First-principles data

| Compound | Symmetry | System | Functional | Remark | Result |
|---|---|---|---|---|---|
| monoclinic Na₆H₂ClF₃ | #8 | - | DFT (r2SCAN) | - | volume 14.4 Å³ per atom |
| Y4Bi3P | Cmmm | - | r2SCAN+rVV10 | - | bulk modulus 67 GPa |
| a-La₂O₃-TeO₂ (29 mol% La₂O₃, balance TeO₂) | - | - | r2SCAN+rVV10 | a learned potential made the glass | density 5.63 g/cm³ |
| TaW3Se6Te2 | Pmm2 | Bi substituting for W (site 2 of 3), 1 in 6 | rVV10 | - | density of states within about 0.4 eV of the Fermi level 0.428 states/eV per atom |